Compound; experiment; Functional; HSE06 birefringence; n (HSE06)
hydrophilite (CaCl2); refractive index = 1.605 (hydrophilite, at 589 nm); HSE06, on the structure from r²SCAN+rVV10, of the electrons alone, at long wavelengths; 0.022; 1.627